Calculated properties

r2SCAN meta-GGA gives Zr3Pt4Sb4 (I-42m) an energy above hull of 0.0 meV/atom, a cohesive energy of 5.56 eV/atom, a density of 10.02 g/cm³ and a formation energy with spin-orbit coupling of -1.004 eV/atom.